[r2SCAN] ytterbium orthotantalate (YbTaO4) in P2/c, no. 13, 600 K: phonon thermal conductivity (κph) = 3.3 W/(m K), isotopically pure κph = 3.3 W/(m K), lattice thermal conductivity at a grain size of 100 nm = 2.8 W/(m K), thermal diffusivity α (lattice only) = 1.0 mm²/s, CV per unit volume = 3.22 MJ/(m³ K), heat-capacity-weighted anharmonic phonon linewidth as a percentage of frequency = 4.4
[r2SCAN+rVV10] Ba2MnTeSe2 in Pnma, at 300 K: phonon thermal conductivity (κph) = 1.7 W/(m K), isotopically pure κph = 1.7 W/(m K), lattice thermal conductivity at a grain size of 100 nm = 1.3 W/(m K), thermal diffusivity α (lattice only) = 1.3 mm²/s, CV per unit volume = 1.26 MJ/(m³ K), heat-capacity-weighted anharmonic phonon linewidth as a percentage of frequency = 1.3
[r2SCAN] AgAlO2 in Pna21, at 300 K: phonon thermal conductivity (κph) = 1.7 W/(m K), isotopically pure κph = 1.7 W/(m K), lattice thermal conductivity at a grain size of 100 nm = 1.5 W/(m K), thermal diffusivity α (lattice only) = 0.71 mm²/s, CV per unit volume = 2.43 MJ/(m³ K), heat-capacity-weighted anharmonic phonon linewidth as a percentage of frequency = 4.8
[r2SCAN+rVV10] Al1 Se3 Si1 in P-31m, no. 162, 600 K: lattice thermal conductivity along the a axis = 5.3 W/(m K), b-direction phonon thermal conductivity kph = 5.3 W/(m K), c-axis lattice thermal conductivity = 0.86 W/(m K)
[r2SCAN+U] As2 Mn1 O8 Zr1 in I-4m2, no. 119, 300 K: lattice thermal conductivity along the a axis = 6.4 W/(m K), b-direction phonon thermal conductivity kph = 6.4 W/(m K), c-axis lattice thermal conductivity = 7.9 W/(m K)
[r2SCAN] arsenopyrite-type rhodium diphosphide in P21/c, no. 14, 600 K: lattice thermal conductivity along the a axis = 18 W/(m K), b-direction phonon thermal conductivity kph = 21 W/(m K), c-axis lattice thermal conductivity = 20 W/(m K)
[r2SCAN] B6 Mg4 O12 S1 in I-43m, no. 217, 300 K: phonon thermal conductivity (κph) = 18 W/(m K), isotopically pure κph = 18 W/(m K), lattice thermal conductivity at a grain size of 100 nm = 8.9 W/(m K), thermal diffusivity α (lattice only) = 7.6 mm²/s, CV per unit volume = 2.33 MJ/(m³ K), heat-capacity-weighted anharmonic phonon linewidth as a percentage of frequency = 0.98
[r2SCAN] CuZrNS in R-3m, at 300 K: phonon thermal conductivity (κph) = 3.1 W/(m K), isotopically pure κph = 3.2 W/(m K), lattice thermal conductivity at a grain size of 100 nm = 2.5 W/(m K), thermal diffusivity α (lattice only) = 1.3 mm²/s, CV per unit volume = 2.46 MJ/(m³ K), heat-capacity-weighted anharmonic phonon linewidth as a percentage of frequency = 5.7
[r2SCAN] defect chalcopyrite HgAl2Se4 in I-4, no. 82, 300 K: lattice thermal conductivity along the a axis = 2.1 W/(m K), b-direction phonon thermal conductivity kph = 2.1 W/(m K), c-axis lattice thermal conductivity = 2.0 W/(m K)
[r2SCAN+U] Cr1 F6 Ga1 in R-3, no. 148, 300 K: phonon thermal conductivity (κph) = 13 W/(m K), isotopically pure κph = 13 W/(m K), lattice thermal conductivity at a grain size of 100 nm = 9.2 W/(m K), thermal diffusivity α (lattice only) = 4.7 mm²/s, CV per unit volume = 2.86 MJ/(m³ K), heat-capacity-weighted anharmonic phonon linewidth as a percentage of frequency = 1.6
[r2SCAN] Pr1 S6 Y3 in P21/m, no. 11, 300 K: phonon thermal conductivity (κph) = 3.5 W/(m K), isotopically pure κph = 3.5 W/(m K), lattice thermal conductivity at a grain size of 100 nm = 2.4 W/(m K), thermal diffusivity α (lattice only) = 2.2 mm²/s, CV per unit volume = 1.60 MJ/(m³ K), heat-capacity-weighted anharmonic phonon linewidth as a percentage of frequency = 1.5
[r2SCAN] B5 Ba1 F3 O7 in Cmc21, no. 36, 300 K: lattice thermal conductivity along the a axis = 1.3 W/(m K), b-direction phonon thermal conductivity kph = 0.54 W/(m K), c-axis lattice thermal conductivity = 1.6 W/(m K)
[r2SCAN] dicalcium stannate (Ca2SnO4) in Imma, no. 74, 600 K: phonon thermal conductivity (κph) = 6.1 W/(m K), isotopically pure κph = 6.1 W/(m K), lattice thermal conductivity at a grain size of 100 nm = 4.3 W/(m K), thermal diffusivity α (lattice only) = 2.3 mm²/s, CV per unit volume = 2.66 MJ/(m³ K), heat-capacity-weighted anharmonic phonon linewidth as a percentage of frequency = 2.8
[r2SCAN+rVV10] Ge1 Se2 Zn1 in P3m1, no. 156, 300 K: lattice thermal conductivity along the a axis = 4.2 W/(m K), b-direction phonon thermal conductivity kph = 4.2 W/(m K), c-axis lattice thermal conductivity = 2.5 W/(m K)
[r2SCAN] chalcopyrite zinc tin nitride in I-42d, no. 122, 300 K: lattice thermal conductivity along the a axis = 46 W/(m K), b-direction phonon thermal conductivity kph = 46 W/(m K), c-axis lattice thermal conductivity = 52 W/(m K)
[r2SCAN] Ge7 Si9 in Pm, no. 6, 600 K: lattice thermal conductivity along the a axis = 13 W/(m K), b-direction phonon thermal conductivity kph = 22 W/(m K), c-axis lattice thermal conductivity = 15 W/(m K)
[r2SCAN] B3 Be3 F4 Li1 O9 Sr3 in R3m, no. 160, 600 K: lattice thermal conductivity along the a axis = 1.4 W/(m K), b-direction phonon thermal conductivity kph = 1.4 W/(m K), c-axis lattice thermal conductivity = 1.1 W/(m K)
[r2SCAN] cubic double perovskite strontium aluminum tantalate, 300 K: phonon thermal conductivity (κph) = 9.0 W/(m K), isotopically pure κph = 9.0 W/(m K), lattice thermal conductivity at a grain size of 100 nm = 7.5 W/(m K), thermal diffusivity α (lattice only) = 3.3 mm²/s, CV per unit volume = 2.71 MJ/(m³ K), heat-capacity-weighted anharmonic phonon linewidth as a percentage of frequency = 1.9
[r2SCAN+rVV10] Ba1 Mg2 P2 in P-3m1, no. 164, 300 K: phonon thermal conductivity (κph) = 6.8 W/(m K), isotopically pure κph = 7.0 W/(m K), lattice thermal conductivity at a grain size of 100 nm = 4.0 W/(m K), thermal diffusivity α (lattice only) = 4.5 mm²/s, CV per unit volume = 1.51 MJ/(m³ K), heat-capacity-weighted anharmonic phonon linewidth as a percentage of frequency = 1.1
[r2SCAN] Be1 Mg1 S2 in I-42d, no. 122, 600 K: phonon thermal conductivity (κph) = 11 W/(m K), isotopically pure κph = 11 W/(m K), lattice thermal conductivity at a grain size of 100 nm = 7.0 W/(m K), thermal diffusivity α (lattice only) = 4.9 mm²/s, CV per unit volume = 2.16 MJ/(m³ K), heat-capacity-weighted anharmonic phonon linewidth as a percentage of frequency = 1.6
[r2SCAN+rVV10] spinel CaY2S4, 300 K: phonon thermal conductivity (κph) = 5.4 W/(m K), isotopically pure κph = 5.4 W/(m K), lattice thermal conductivity at a grain size of 100 nm = 3.2 W/(m K), thermal diffusivity α (lattice only) = 3.8 mm²/s, CV per unit volume = 1.42 MJ/(m³ K), heat-capacity-weighted anharmonic phonon linewidth as a percentage of frequency = 1.3
[r2SCAN+U] Cr1 Mn1 O6 Sn1 in P42nm, no. 102, 300 K: lattice thermal conductivity along the a axis = 16 W/(m K), b-direction phonon thermal conductivity kph = 16 W/(m K), c-axis lattice thermal conductivity = 19 W/(m K)
[r2SCAN+U] ZnCoTeO6 in P-31c, at 300 K: lattice thermal conductivity along the a axis = 7.2 W/(m K), b-direction phonon thermal conductivity kph = 7.2 W/(m K), c-axis lattice thermal conductivity = 4.3 W/(m K)
[r2SCAN] Lu1 O8 Rb1 S2 in P2/c, no. 13, 600 K: phonon thermal conductivity (κph) = 0.87 W/(m K), isotopically pure κph = 0.87 W/(m K), lattice thermal conductivity at a grain size of 100 nm = 0.83 W/(m K), thermal diffusivity α (lattice only) = 0.34 mm²/s, CV per unit volume = 2.54 MJ/(m³ K)
[r2SCAN+U] Fe2 Ni1 O12 P3 in R-3c, no. 167, 300 K (remark: metallic, and in good metals electrons carry most of the heat; the lattice part leaves out scattering by electrons, so may be too high): phonon thermal conductivity (κph) = 2.3 W/(m K), isotopically pure κph = 2.3 W/(m K), lattice thermal conductivity at a grain size of 100 nm = 1.9 W/(m K), thermal diffusivity α (lattice only) = 0.99 mm²/s, CV per unit volume = 2.36 MJ/(m³ K), heat-capacity-weighted anharmonic phonon linewidth as a percentage of frequency = 3.3
[r2SCAN+rVV10] Ba1 Se4 Ti1 Zn1 in P4/nbm, no. 125, 300 K: phonon thermal conductivity (κph) = 1.9 W/(m K), isotopically pure κph = 1.9 W/(m K), lattice thermal conductivity at a grain size of 100 nm = 1.4 W/(m K), thermal diffusivity α (lattice only) = 1.4 mm²/s, CV per unit volume = 1.34 MJ/(m³ K), heat-capacity-weighted anharmonic phonon linewidth as a percentage of frequency = 2.1
[r2SCAN+U] FeAlTeO6 in P-31c, at 300 K: phonon thermal conductivity (κph) = 12 W/(m K), isotopically pure κph = 12 W/(m K), lattice thermal conductivity at a grain size of 100 nm = 7.6 W/(m K), thermal diffusivity α (lattice only) = 4.3 mm²/s, CV per unit volume = 2.82 MJ/(m³ K), heat-capacity-weighted anharmonic phonon linewidth as a percentage of frequency = 0.98
[r2SCAN+rVV10] alpha-PtO2 in P-3m1, at 300 K: lattice thermal conductivity along the a axis = 420 W/(m K), b-direction phonon thermal conductivity kph = 420 W/(m K), c-axis lattice thermal conductivity = 6.7 W/(m K)
[r2SCAN+rVV10] Cs1 Gd1 Mn1 Se3 in Cmcm, no. 63, 600 K: lattice thermal conductivity along the a axis = 1.1 W/(m K), b-direction phonon thermal conductivity kph = 0.34 W/(m K), c-axis lattice thermal conductivity = 0.71 W/(m K)
[r2SCAN] LaFeAsO in P4/nmm, at 600 K: lattice thermal conductivity along the a axis = 6.5 W/(m K), b-direction phonon thermal conductivity kph = 6.5 W/(m K), c-axis lattice thermal conductivity = 2.7 W/(m K)
[r2SCAN] CsCl-type iron monosilicide, 600 K (remark: metallic, and in good metals electrons carry most of the heat; by r2SCAN, their part is 59 W/(m K) at 300 K; the lattice part leaves out scattering by electrons, so may be too high): phonon thermal conductivity (κph) = 19 W/(m K), isotopically pure κph = 20 W/(m K), lattice thermal conductivity at a grain size of 100 nm = 16 W/(m K), thermal diffusivity α (lattice only) = 5.0 mm²/s, CV per unit volume = 3.89 MJ/(m³ K), heat-capacity-weighted anharmonic phonon linewidth as a percentage of frequency = 1.3
[r2SCAN] neodymium metaborate (NdB3O6) in C2/c, no. 15, 300 K: lattice thermal conductivity along the a axis = 7.3 W/(m K), b-direction phonon thermal conductivity kph = 3.5 W/(m K), c-axis lattice thermal conductivity = 4.2 W/(m K)